## α-quartz SiO2 [P3221], C on Si's site next to N on O's site
HSE06 results
remark: C_Si–N_O(+2) has rearranged away from the named sites; shallow levels aren't counted
maximum stable defect charge q: 2 e